DFT results

r2SCAN predicts that CaMgPd2Al2 in P-3m1 has an unscreened plasma frequency of 6.04 eV, a √⟨v_F²⟩ of 8.11 ×10⁵ m/s, a ρ0λ product of 11.6 ×10⁻¹⁶ Ω m², a lowest free-carrier plasma energy of 4.28 eV, a largest principal value of ωp of 6.75 eV and a ρ0λ along the best axis of 9.68 ×10⁻¹⁶ Ω m².
r2SCAN with HSE06 band edges predicts that a native oxygen interstitial in α-quartz-type gallium arsenate has a zero-phonon transition energy for hole capture by the q = -1 defect of 3.42 eV, a Franck–Condon shift for hole capture at charge -1 of 2.33 eV, a peak emission energy Eem for hole capture at charge -1 (if radiative) of 1.09 eV and a FWHM at 300 K of the luminescence from hole capture by a centre of charge -1 of 0.85 eV.